Within r²SCAN + spin-orbit coupling, PbAg2Cl4 [C2/m] is found to have a valence spin splitting of 0.00 meV, a valence spin splitting coefficient α of 0.00 eV Å, a conduction spin splitting of 0.00 meV and a conduction spin splitting coefficient α of 0.00 eV Å.
Within r²SCAN + spin-orbit coupling, Pd2KO3 [R-3m] is found to have a valence spin splitting of 0.00 meV, a valence spin splitting coefficient α of 0.00 eV Å, a conduction spin splitting of 0.00 meV and a conduction spin splitting coefficient α of 0.00 eV Å.
Within r²SCAN + spin-orbit coupling, β-antimony tribromide is found to have a valence spin splitting of 0.00 meV, a valence spin splitting coefficient α of 0.00 eV Å, a conduction spin splitting of 0.00 meV and a conduction spin splitting coefficient α of 0.00 eV Å.
Within r²SCAN + spin-orbit coupling, K2SbF5 [Cmcm] is found to have a valence spin splitting of 0.00 meV, a valence spin splitting coefficient α of 0.00 eV Å, a conduction spin splitting of 0.00 meV and a conduction spin splitting coefficient α of 0.00 eV Å.
GeTaF7 [P21/m] was studied in r²SCAN + spin-orbit coupling, where its valence spin splitting equals 0.00 meV, its valence spin splitting coefficient α equals 0.00 eV Å, its conduction spin splitting equals 0.00 meV and its conduction spin splitting coefficient α equals 0.00 eV Å.
Within r²SCAN + spin-orbit coupling, GaSrH5 [Pnma] is found to have a valence spin splitting of 0.00 meV, a valence spin splitting coefficient α of 0.00 eV Å, a conduction spin splitting of 0.00 meV and a conduction spin splitting coefficient α of 0.00 eV Å.
Within r²SCAN + spin-orbit coupling, C9H13N3O5 [P21] is found to have a valence spin splitting of 0.00 meV and a conduction spin splitting of 0.00 meV.
KNi(N2HS2)(CN)2 [P21/c] was studied in r²SCAN + spin-orbit coupling, where its valence spin splitting equals 0.00 meV, its valence spin splitting coefficient α equals 0.00 eV Å, its conduction spin splitting equals 0.00 meV and its conduction spin splitting coefficient α equals 0.00 eV Å.
RbScS2O8 [P-3m1] was studied in r²SCAN + spin-orbit coupling, where its valence spin splitting equals 0.00 meV, its valence spin splitting coefficient α equals 0.00 eV Å, its conduction spin splitting equals 0.00 meV and its conduction spin splitting coefficient α equals 0.00 eV Å.
indium antimonate (InSbO4) [I41md] was studied in r²SCAN + spin-orbit coupling, where its valence spin splitting equals 0.00 meV, its conduction spin splitting equals 0.00 meV and its conduction spin splitting coefficient α equals 0.06 eV Å.
PbTlCsF6 [P312] was studied in r²SCAN + spin-orbit coupling, where its valence spin splitting equals 1 meV and its conduction spin splitting equals 88 meV.
Hg3CaF8 [Pm-3m] was studied in r²SCAN + spin-orbit coupling, where its valence spin splitting equals 0.00 meV, its valence spin splitting coefficient α equals 0.00 eV Å, its conduction spin splitting equals 0.00 meV and its conduction spin splitting coefficient α equals 0.00 eV Å.
Within r²SCAN + spin-orbit coupling, ZnKBP2O8 [C2/c] is found to have a valence spin splitting of 0.00 meV, a valence spin splitting coefficient α of 0.00 eV Å, a conduction spin splitting of 0.00 meV and a conduction spin splitting coefficient α of 0.00 eV Å.
Within r²SCAN + spin-orbit coupling, AsSe2 [P21] is found to have a valence spin splitting of 7 meV and a conduction spin splitting of 0.00 meV.
HfThN2Se [P21/m] was studied in r²SCAN + spin-orbit coupling, where its valence spin splitting equals 0.00 meV, its valence spin splitting coefficient α equals 0.00 eV Å, its conduction spin splitting equals 0.00 meV and its conduction spin splitting coefficient α equals 0.00 eV Å.
Within r²SCAN + spin-orbit coupling, Ta3Ca2KO10 [P4/mmm] is found to have a valence spin splitting of 0.00 meV, a valence spin splitting coefficient α of 0.00 eV Å, a conduction spin splitting of 0.00 meV and a conduction spin splitting coefficient α of 0.00 eV Å.
TaNa5S4Br2 [Amm2] was studied in r²SCAN + spin-orbit coupling, where its valence spin splitting equals 0.00 meV, its conduction spin splitting equals 10 meV and its conduction spin splitting coefficient α equals 0.15 eV Å.
NbTeBr3 [P2/c] was studied in r²SCAN + spin-orbit coupling, where its valence spin splitting equals 0.00 meV, its valence spin splitting coefficient α equals 0.00 eV Å, its conduction spin splitting equals 0.00 meV and its conduction spin splitting coefficient α equals 0.00 eV Å.
Within r²SCAN + spin-orbit coupling, Rb2PbSnBr6 [P21/c] is found to have a valence spin splitting of 0.00 meV, a valence spin splitting coefficient α of 0.00 eV Å, a conduction spin splitting of 0.00 meV and a conduction spin splitting coefficient α of 0.00 eV Å.
Within r²SCAN + spin-orbit coupling, Cs2CdZrS4 [Fddd] is found to have a valence spin splitting of 0.00 meV, a valence spin splitting coefficient α of 0.00 eV Å, a conduction spin splitting of 0.00 meV and a conduction spin splitting coefficient α of 0.00 eV Å.
Within r²SCAN + spin-orbit coupling, Bi2Sr2S5 [P-3m1] is found to have a valence spin splitting of 0.00 meV, a valence spin splitting coefficient α of 0.00 eV Å, a conduction spin splitting of 0.00 meV and a conduction spin splitting coefficient α of 0.00 eV Å.
K2IBr [Pmmn] was studied in r²SCAN + spin-orbit coupling, where its valence spin splitting equals 0.00 meV, its valence spin splitting coefficient α equals 0.00 eV Å, its conduction spin splitting equals 0.00 meV and its conduction spin splitting coefficient α equals 0.00 eV Å.
RbCu2TaSe4 [Ama2] was studied in r²SCAN + spin-orbit coupling, where its valence spin splitting equals 0.00 meV and its conduction spin splitting equals 25 meV.
TlSb4F13 [I-4] was studied in r²SCAN + spin-orbit coupling, where its valence spin splitting equals 0.00 meV, its conduction spin splitting equals 0.00 meV and its conduction spin splitting coefficient α equals 0.13 eV Å.
Within r²SCAN + spin-orbit coupling, Hg2SiO4 [Fddd] is found to have a valence spin splitting of 0.00 meV, a valence spin splitting coefficient α of 0.00 eV Å, a conduction spin splitting of 0.00 meV and a conduction spin splitting coefficient α of 0.00 eV Å.
Within r²SCAN + spin-orbit coupling, H2Cl4 [Cm] is found to have a valence spin splitting of 0.00 meV and a conduction spin splitting of 0.00 meV.
HfK2I2Br4 [I4/mmm] was studied in r²SCAN + spin-orbit coupling, where its valence spin splitting equals 0.00 meV, its valence spin splitting coefficient α equals 0.00 eV Å, its conduction split off energy equals 0.29 eV, its conduction spin splitting equals 0.00 meV and its conduction spin splitting coefficient α equals 0.00 eV Å.
Within r²SCAN + spin-orbit coupling, Rb2NaAsCl6 [I4/m] is found to have a valence spin splitting of 0.00 meV, a valence spin splitting coefficient α of 0.00 eV Å, a conduction spin splitting of 0.00 meV and a conduction spin splitting coefficient α of 0.00 eV Å.
C22H20CdN6O10 [P-1] was studied in r²SCAN + spin-orbit coupling, where its valence spin splitting equals 0.00 meV, its valence spin splitting coefficient α equals 0.00 eV Å, its conduction spin splitting equals 0.00 meV and its conduction spin splitting coefficient α equals 0.00 eV Å.
ScAgFr2F6 [Fm-3m] was studied in r²SCAN + spin-orbit coupling, where its valence spin splitting equals 0.00 meV, its valence spin splitting coefficient α equals 0.00 eV Å, its conduction spin splitting equals 0.00 meV and its conduction spin splitting coefficient α equals 0.00 eV Å.
Within r²SCAN + spin-orbit coupling, Al2AgKCl8 [R-3] is found to have a valence spin splitting of 0.00 meV, a valence spin splitting coefficient α of 0.00 eV Å, a conduction spin splitting of 0.00 meV and a conduction spin splitting coefficient α of 0.00 eV Å.
Within r²SCAN + spin-orbit coupling, Cs2GeBr2Cl4 [I4/mmm] is found to have a valence spin splitting of 0.00 meV, a valence spin splitting coefficient α of 0.00 eV Å, a conduction spin splitting of 0.00 meV and a conduction spin splitting coefficient α of 0.00 eV Å.